{"formula": "CoCrZrO5", "sg": "#14", "xc": "r2SCAN+U", "formation energy with respect to competing phases [meV atom⁻¹]": 82}
{"formula": "BaTa18Mo16As4", "sg": "P4/mmm", "xc": "r2SCAN+rVV10", "formation energy with respect to competing phases [meV atom⁻¹]": 23, "electronic density of states at the Fermi level N(EF) [per eV per atom]": 0.45}
{"formula": "Ge5Te4Se", "sg": "I4/mmm", "xc": "r2SCAN+rVV10", "remark": "with spin-orbit coupling", "formation energy with respect to competing phases [meV atom⁻¹]": 72}
{"formula": "Ti3Mn3Ge2Si", "sg": "#189", "xc": "r2SCAN", "formation energy with respect to competing phases [meV atom⁻¹]": -16}
{"formula": "Mn4AlSnGe", "sg": "#129", "xc": "r2SCAN", "formation energy with respect to competing phases [meV atom⁻¹]": 65, "electronic density of states at the Fermi level N(EF) [per eV per atom]": 0.47}
{"formula": "In4Te2S", "sg": "Pnnm", "xc": "r2SCAN+rVV10", "formation energy with respect to competing phases [meV atom⁻¹]": 28}
{"formula": "SrPt4Bi12", "sg": "#204", "xc": "r2SCAN+rVV10", "remark": "with spin-orbit coupling", "formation energy with respect to competing phases [meV atom⁻¹]": 61}